Calculated properties

the Ta-Ag compound TaAg$_3$ in Fm$\bar{3}$m, #225 was studied in PBEsol, where its conventional cell volume equals 266.8 Å³ and its number of atoms in the cell equals 16.
In4Ga2As2PSb3 in C2 was studied in PBEsol, where its unit cell volume (Z = 2) equals 687.4 Å³.
the V-W-Cr compound VW$_4$Cr$_5$ in P4/mmm, #123 was studied in r2SCAN, where its unit cell volume (Z = 1) equals 134.9 Å³.
Al$_2$SiSe in I$\bar{4}$2d, #122 was studied in HSE06, where its volume of the conventional unit cell equals 374.9 Å³ and its number of formula units Z equals 4.
the Au-Ga-Sn compound Au$_2$GaSn$_2$ in Cmc2$_1$, #36 was studied in HSEsol, where its conventional cell volume equals 467.8 Å³, its number of atoms in the cell equals 20 and its volume per atom equals 23.39 Å³.
Ba2ZrSnO6 in I4/m was studied in rigid-ion Morse (force field), where its volume of the unit cell equals 287.9 Å³, its number of atoms in the cell equals 20 and its volume per atom equals 14.40 Å³.
cobalt hydride (Co$_5$H) in P$\bar{1}$, #2 was studied in r2SCAN, where its unit-cell volume (12 atoms) equals 110.3 Å³.
YO in R-3m was studied in r2SCAN, where its volume of the conventional unit cell (hexagonal axes) equals 216.8 Å³ and its number of formula units Z equals 6.
Within SevenNet-l3i5+D3(BJ) (machine-learned potential), zinc indium selenide (ZnIn$_2$Se$_4$) in R3m, #160 is found to have a volume of the unit cell (hexagonal axes, 21 atoms) of 552.3 Å³.
tin oxide (SnO$_2$) in Fd$\bar{3}$m, #227 was studied in rigid-ion Morse (force field), where its unit-cell volume equals 695.5 Å³ and its number of atoms in the cell equals 24.
Within PBE+D3(BJ), PTaC$_2$ in R3m, #160 is found to have a cell volume (hexagonal axes, 12 atoms) of 138.3 Å³ and a volume per atom of 11.52 Å³.
GeC$_2$N$_4$ in Pn$\bar{3}$m, #224 was studied in r2SCAN, where its cell volume (Z = 2) equals 321.7 Å³.
Zn$_7$S$_4$Se$_3$ in R3m, #160 was studied in LDA, where its unit cell volume (hexagonal axes) equals 840.4 Å³ and its number of atoms in the cell equals 42.
Within r2SCAN+rVV10, Li$_3$MnPS in P4/nmm, #129 is found to have a volume of the conventional unit cell of 188.5 Å³, a number of atoms in the cell of 12 and a volume per atom of 15.71 Å³.
Within PET-OMat-S (machine-learned potential), the Zr-Pt-Ni-Ga compound Zr$_3$Pt$_2$NiGa$_3$ in P$\bar{6}$2m, #189 is found to have a volume of the conventional unit cell of 154.9 Å³, a number of atoms in the cell of 9 and a volume per atom of 17.21 Å³.
Within r2SCAN, Nb2O5 in C2 is found to have a conventional cell volume (Z = 10) of 963.2 Å³.
the La-Y-Cd compound LaYCd$_6$ in P4/mmm, #123 was studied in r2SCAN+D3(BJ), where its volume of the conventional unit cell equals 186.3 Å³ and its number of atoms in the cell equals 8.
Within SevenNet-0 (machine-learned potential), Mg$_3$Zn$_2$S$_3$Se$_2$ in R3m, #160 is found to have a conventional cell volume (hexagonal axes) of 698.6 Å³ and a number of atoms in the cell of 30.
Within r2SCAN+U, magnesium titanium oxide (MgTi$_3$O$_4$) in Fm$\bar{3}$m, #225 is found to have a cell volume (Z = 8) of 823.7 Å³.
Within PET-OMAD-S (machine-learned potential), tantalum niobium nitride (TaNb$_2$N$_3$) in P31m, #157 is found to have a conventional cell volume of 153.9 Å³ and a number of atoms in the cell of 12.
gold tin fluoride (AuSnF$_3$) in I4/mmm, #139 was studied in r2SCAN+rVV10, where its cell volume (20 atoms) equals 299.0 Å³ and its volume per atom equals 14.95 Å³.
BeB$_7$As$_7$Te in Pmm2, #25 was studied in HSE06, where its unit cell volume equals 231.8 Å³, its number of formula units Z equals 1 and its volume per atom equals 14.49 Å³.
Within PBEsol, stannite Cu$_2$CdGeSe$_4$ in I$\bar{4}$2m, #121 is found to have a unit cell volume (Z = 2) of 362.0 Å³.
Within r2SCAN, Be7C2N2 in Fd-3m is found to have a volume of the conventional unit cell of 593.1 Å³, a number of atoms in the cell of 88 and a volume per atom of 6.740 Å³.
Within r2SCAN+rVV10, lead tin telluride (PbSn$_7$Te$_8$) in Pmmm, #47 is found to have a unit-cell volume of 512.8 Å³ and a number of formula units Z of 1.
palladium telluride (Pd$_3$Te$_2$) in R32, #155 was studied in PET-OMat-S (machine-learned potential), where its volume of the conventional unit cell (hexagonal axes, 15 atoms) equals 329.2 Å³ and its volume per atom equals 21.95 Å³.
Within PBEsol, the Ni-Al compound NiAl$_2$ in I4/mmm, #139 is found to have a volume of the unit cell (Z = 2) of 78.85 Å³.
Within r2SCAN, PbLaO2Cl in P21/m is found to have a unit cell volume (Z = 2) of 228.8 Å³.
Within PET-OMAD-S (machine-learned potential), Li2Cu in R3m is found to have a unit cell volume (hexagonal axes) of 124.1 Å³ and a number of formula units Z of 3.
Within r2SCAN+U, zirconium titanium oxide (ZrTi$_2$O$_5$) in C2/m, #12 is found to have a cell volume (Z = 2) of 199.5 Å³.
B2 TiNi in Pm$\bar{3}$m, #221 was studied in PBE, where its unit cell volume equals 27.30 Å³ and its number of atoms in the cell equals 2.
Within r2SCAN, the Hf-Mn-Fe-Ir compound Hf$_2$MnFe$_4$Ir in Fd$\bar{3}$m, #227 is found to have a unit cell volume (128 atoms) of 1862 Å³ and a volume per atom of 14.55 Å³.